hafnium silicate (HfSiO4) (I41/amd, tetragonal), hydrogen in an interstitial position paired with a substitutional nitrogen impurity at the oxygen site by DFT-HSE06 => metastable transition level above valence band (+2/+1) 1.20 eV, metastable transition level below conduction band (+2/+1) 6.04 eV, metastable transition level above valence band (+1/0) 1.14 eV, metastable transition level below conduction band (+1/0) 6.10 eV, metastable transition level above valence band (0/-1) 7.19 eV, metastable transition level below conduction band (0/-1) 0.05 eV
barium copper antimonide BaCuSb (P63/mmc, hexagonal) by r²SCAN+rVV10 => mean Bader charge (Ba) 1.30 e, mean Bader charge (Cu) -0.22 e, mean Bader charge (Sb) -1.08 e
ScGaAl2N4 (Cmmm), +1% biaxial strain in the (100) plane by DFT-PBEsol => energy relative to the unstrained cell 3.084 meV/atom, mean in-plane stress, positive in tension 5.383 GPa
titanium niobium molybdenum carbide Ti4NbMo3C4 (R3m, rhombohedral), neutral niobium on the titanium site (site 2 of 2), 24-atom cell by DFT-r2SCAN => mean outward shift of the defect site's first shell of neighbours -0.007 Å, largest shift of a host atom 0.073 Å
Pt4AlGa3Ge4 (P-43m), -2% uniaxial strain along [001] by CHGNet 0.3.0 (machine-learned potential) (remark: without LO-TO splitting) => highest zone-center phonon frequency 166 cm-1
barium zinc phosphide Ba2Zn2P3 (C2/m, monoclinic) by r²SCAN+rVV10 (remark: may be too low, without LO-TO splitting) => highest phonon frequency 407 cm-1
SrGe3S4 (Pm, monoclinic) by r²SCAN shifted to the HSE06 gap => computed onset above band gap 0.03 eV, onset of direct absorption at 10 per μm 2.11 eV, direct absorption at 589 nm 10 per μm, efficiency of an ideal solar cell 0.5 μm thick by direct absorption 31.3 %
SrCdS2O8 (R-3, rhombohedral) by r²SCAN+D4 => lowest optical phonon at the zone centre (negative if imaginary) 81.70 cm⁻¹, mean electronic relative permittivity 2.828, long-wavelength refractive index (mean over directions) 1.682, birefringence (extraordinary less ordinary index) -0.013
Cs2GeO2S (C2/m) by r²SCAN+rVV10 => field gradient Vzz (Ge) 11.7 ×10²¹ V/m², field gradient's asymmetry (Ge) 0.82, quadrupole coupling size (Ge) 55.5 MHz, highest NQR line (Ge) 8.73 MHz, field gradient Vzz (S) 15.5 ×10²¹ V/m², field gradient's asymmetry (S) 0.20
Pmc21 AlInN2(110) [wurtzite (10-10)] on I4/m Ga2Te5(100) by r²SCAN+rVV10 => work of separation 0.74 J/m², shortest distance across 2.11 Å, interface dipole -1.43 eV
Li5Cu2Ni3O10 (P-1) by DFT-r2SCAN => bulk modulus 137 GPa
NaGe3P3 (Pmc21, orthorhombic) by DFT-r2SCAN => elastic constant (C44) 11.1 GPa, elastic constant (C55) 32.5 GPa, elastic constant (C66) 13.2 GPa
ZnInAsTe (Pmm2, orthorhombic) by r²SCAN+rVV10 => computed least direct gap 0.82 eV
tin monosulfide (SnS) (Cmcm, orthorhombic), (001)-oriented surface, SnS termination above SnS by r²SCAN+rVV10 => tensile surface stress averaged over directions 0.0 N/m
lanthanum yttrium scandium sulfide LaY2ScS6 (R3, rhombohedral) by r²SCAN+rVV10 => electron density of states mass 5.3 m_e, effective density of conduction states at 300 K 3e+20 per cm³, distance to the next conduction band 0.06 eV, hole mass 1.9 m_e, hole density of states mass 2.0 m_e, effective density of valence states at 300 K 6.9e+19 per cm³
yttrium rhodium selenide Y5RhSe4 (I4/mmm, tetragonal) by DFT-r2SCAN => wavelength (dip in reflectance) 530 nm, reflectance (dip in reflectance) 19 %
iron aluminum silicide Fe4Al3Si (P-1, triclinic) by DFT-r2SCAN => bulk modulus 125 GPa
SrAl2O4 (C2), electrons by HSE06 with spin–orbit coupling => highest power factor over relaxation time (300 K) 2.7 ×10¹⁰ W/(m K² s), highest power factor over relaxation time (600 K) 7.6 ×10¹⁰ W/(m K² s), highest power factor over relaxation time (900 K) 14 ×10¹⁰ W/(m K² s)
C12H7Br2N (P21, monoclinic) by r²SCAN+rVV10 => electron mass (at 2° from the normal to the bc plane) 3.9 m_e, electron mass (along b) 14 m_e, electron mass (at 2° from c) 34 m_e
Cr(O2)F4 (P-1, triclinic) by r²SCAN+rVV10 => bulk modulus 20 GPa
Ba3Ag4In4 (Immm) by DFT-r2SCAN => colour CIELAB (L*) 84, colour CIELAB (a*) -1, colour CIELAB (b*) 17, colour CIELAB (C*) 17
zirconium nickel phosphide ZrNi4P2 (P42/mnm, tetragonal) by DFT-r2SCAN => permittivity at 633 nm (ε2) 12
calcium indium sulfide (CaIn2S4) (Cccm, orthorhombic) by DFT-r2SCAN => distance to the next valence band 0.00 eV
NdPd2Ge2 (I4/mmm) by DFT-r2SCAN => plasma frequency 5.45 eV, rms Fermi velocity 6.84 ×10⁵ m/s, resistivity times mean free path 11.9 ×10⁻¹⁶ Ω m², lowest plasma frequency 4.65 eV, highest plasma frequency 6.76 eV, resistivity times mean free path along best axis 8.30 ×10⁻¹⁶ Ω m²